Calculated properties

S1 Se2 Te2 Zn5(100) surface [I-4m2, #119], 4.1 Å film
functional: hybrid DFT (HSE06)
calculated smallest direct gap: 2.673 eV

Co2 Fe5 Ni1 [I4/mmm, #139], +2% biaxial strain in the (001) plane
functional: DFT (PBEsol)
density of states within about 0.2 eV of the Fermi energy: 0.886 states/eV per atom
spin polarization ratio near the Fermi energy: -64.21 %
largest local magnetic moment (spin contribution): 2.661 Bohr magnetons
energy difference ΔE with respect to the unstrained lattice: 5.863 meV per atom
mean in-plane stress σ_∥ (positive = tensile): 4.524 GPa